Calculated properties

r2SCAN+rVV10 predicts that BiBr2F in #71 has an absolute value of the nuclear quadrupole coupling constant of bromine of 166 MHz, a highest pure quadrupole resonance frequency of bromine of 83.0 MHz, an EFG V_zz (F) of 10.8 ×10²¹ V/m² and an EFG asymmetry parameter η at the F site of 0.00.
r2SCAN meta-GGA gives Al2GaPd2NiHf3 in #38 an absolute value of the nuclear quadrupole coupling constant of palladium of 178 MHz, a highest pure quadrupole resonance frequency of palladium of 52.5 MHz, an EFG V_zz (Ga) of -2.94 ×10²¹ V/m², an EFG asymmetry parameter η at the Ga site of 0.62, an absolute value of the nuclear quadrupole coupling constant of gallium of 12.2 MHz and a highest pure quadrupole resonance frequency of gallium of 6.46 MHz.
r2SCAN meta-GGA gives InAg3Sr in #8 an absolute value of the nuclear quadrupole coupling constant of indium of 163 MHz and a highest pure quadrupole resonance frequency of indium of 26.5 MHz.
r2SCAN meta-GGA predicts that GaInNi4La2 in #164 has an absolute value of the nuclear quadrupole coupling constant of indium of 374 MHz, a highest pure quadrupole resonance frequency of indium of 62.3 MHz, an EFG V_zz (Ga) of 11.2 ×10²¹ V/m², an EFG asymmetry parameter η at the Ga site of 0.00, an absolute value of the nuclear quadrupole coupling constant of gallium of 46.3 MHz and a highest pure quadrupole resonance frequency of gallium of 23.2 MHz.